DFT results

NaDyS2 in R-3m, electrons by hybrid DFT (HSE06) → S at carrier concentration 1e+18 cm⁻³ and T = 300 K -528 μV/K, S at carrier concentration 1e+19 cm⁻³ and T = 300 K -331 μV/K, S at carrier concentration 1e+20 cm⁻³ and T = 300 K -150 μV/K, S at carrier concentration 1e+21 cm⁻³ and T = 300 K -41 μV/K
Ag2Al2S2TeSe in P1 by hybrid DFT (HSE06) → calculated density 4.612 g/cm³, mean nearest-neighbor separation 2.400 Å, lattice parameter a 5.918 Å, b lattice parameter 6.044 Å, cell length c 6.764 Å, avg. distance from Te to its 4 NNs 2.689 Å
ThRu4P12 in Im-3, (100) face, terminated by 4 P, with 4 Ru beneath and, on the other side, ThP4-terminated, with 4 P beneath by DFT (r2SCAN) → averaged surface energy E_surf 1.45 J m-2, mean direction-averaged surface stress (tensile positive) 0.4 N/m
Ta2C(0001) on top of B6P(01-12) by r²SCAN+rVV10 with HSE06 band edges (remark: this method failed a lab check: a barrier's change between two metals on one substrate) → n-type barrier height 1.13 eV, p-type barrier height 2.08 eV